Simulation summary

PtZn3 (I4/mmm) was studied in r2SCAN+rVV10, where its unit-cell volume equals 110.0 Å³, its number of formula units Z equals 2 and its volume per atom equals 13.75 Å³.
lithium niobite (LiNbO₂) was studied in DFT (PBEsol), where its unit-cell volume (Z = 2) equals 75.22 Å³.
HgCdSi₂As₄ (#82) was studied in DFT (r2SCAN), where its unit-cell volume (16 atoms) equals 383.8 Å³.
InBSb₂ (#156) was studied in DFT (PBEsol), where its unit-cell volume equals 101.2 Å³, its number of atoms in the cell equals 4 and its volume per atom equals 25.30 Å³.
Ca₂OClF (#119) was studied in DFT (r2SCAN), where its unit-cell volume (10 atoms) equals 186.5 Å³.
Within r2SCAN+rVV10, C₅H₆ClCrNO₃ (#9) is found to have a unit-cell volume of 774.5 Å³ and a number of atoms in the cell of 68.
FeTe₂ (#164) was studied in rev-vdW-DF2, where its unit-cell volume equals 69.39 Å³, its number of formula units Z equals 1 and its volume per atom equals 23.13 Å³.
Within vdW-DF-cx, Au₄Ag₂Sn₃ (#12) (remark: doubtful: it relaxed to a cell whose proportions differ from the given one's by over 8%) is found to have a unit-cell volume (Z = 2) of 360.6 Å³ and a volume per atom of 20.04 Å³.
zinc-blende BeS was studied in revPBE+D3, where its unit-cell volume equals 109.4 Å³ and its number of formula units Z equals 4.
Within PET-OMat-S (machine-learned potential), face-centered cubic Ba is found to have a unit-cell volume of 261.5 Å³, a number of atoms in the cell of 4 and a volume per atom of 65.37 Å³.
cinnabar HgTe was studied in DFT (r2SCAN), where its unit-cell volume equals 196.6 Å³, its number of atoms in the cell equals 6 and its volume per atom equals 32.77 Å³.
GdPd3 (Pm-3m) was studied in r2SCAN0, where its unit-cell volume (Z = 1) equals 69.20 Å³.